crystal  symmetry  method  remark  result
W₂MoVTe₈  P3m1  rev-vdW-DF2  another spin order may be lower  total magnetic moment per formula unit 0.75 μB
LiCaFeF₆  P4₂/m  DFT-r2SCAN  the magnetic order is undecided  total spin moment 5.00 μB/formula unit
chalcopyrite BeSiN2  I-42d  r2SCANh  -  magnetic moment 0.00 μB/formula unit
TaHgPbSb  P4/nmm  DFT-r2SCAN  -  magnetic moment 0.00 μB per formula unit
Li4Sr4Ga3AlN8  P-1  DFT-r2SCAN  -  magnetic moment 0.00 μB per formula unit
Rb₂NbBr₄F₂  C2/m  r2SCAN+rVV10  -  total spin moment 0.00 μB/formula unit
Y₂Bi₄Se₉  C2/m  r2SCAN+rVV10  -  total spin moment per formula unit 0.00 μB
Sr₅Nb₄O₁₅  P3̄m1  DFT-HSE06  -  net moment 0.00 μB/formula unit
Pr₂MnTiO₆  P2₁/c  r2SCAN+U  4f moments left out  total spin moment 0.00 μB/formula unit
U₃Ru₄Al₁₂  P6₃/mmc  DFT-r2SCAN  -  total magnetic moment 0.00 μB per formula unit
nickel(II) titanate  Pnma  DFT-HSE06  another spin order may be lower  magnetic moment 2.0 μB/formula unit
Cs₂Rb₆H₃O  R3̄m  r2SCAN+rVV10  -  total spin moment 0.73 μB per formula unit
KVH₃  Pm3̄m  DFT-PBE  -  magnetic moment 0.00 μB per formula unit
In2TeSe2  I41md  DFT-PBEsol  -  total spin moment 0.00 μB/formula unit
Mn₃Zn₂Al  Cmmm  r2SCAN+rVV10  another spin order may be lower  total spin moment 9.51 μB/formula unit
SrCeCuS₄  P2₁/m  DFT-r2SCAN  -  magnetic moment per formula unit 0.17 μB
NiFe2Cl6  I-42d  r2SCAN+U+rVV10  -  total spin moment 10.00 μB per formula unit
RbCa₂RhH₈  P3̄m1  DFT-r2SCAN  -  net moment 0.00 μB/formula unit
C7H10CuO10  P-1  r2SCAN+rVV10  -  magnetic moment 1.00 μB per formula unit
Pb2Cd(BO3)2  P-3  vdW-DF3-opt2  -  magnetic moment 0.00 μB/formula unit
manganese disulfide  Pa3̄  SCAN  other calculations of this phase find no net moment  net moment 1.00 μB/formula unit
Li2BeSiS4  I-4  DFT-HSE06  -  total magnetic moment 0.00 μB/formula unit
Rh₂AlGe₂  P3m1  r2SCAN+rVV10  -  total spin moment 0.00 μB per formula unit
La3Ac  Pm-3m  DFT-PBE  -  total magnetic moment 0.00 μB/formula unit
Ba23Pt11Au2O36  Pm  DFT-r2SCAN  -  total spin moment per formula unit 0.00 μB
Ba₂Ge  Pnma  DFT-PBE  -  net magnetic moment 0.00 μB/formula unit
Ga₂TeS₂  I4₁md  HSEsol  -  net moment 0.00 μB/formula unit
CaHgNi₄  F4̄3m  PBEsol+SOC  -  total spin moment 0.19 μB per formula unit
Na₂Sr₂Tl  I4/mmm  DFT-PBEsol  -  magnetic moment per formula unit 0.00 μB
MnHfF₆  R3̄  HISS  other calculations of this phase find no net moment  net moment per formula unit 5.00 μB
KZnBi₂  I4/mmm  DFT-r2SCAN  -  magnetic moment per formula unit 0.00 μB
RbFeIrO₆  C2  r2SCAN+U  -  magnetic moment 2.00 μB per formula unit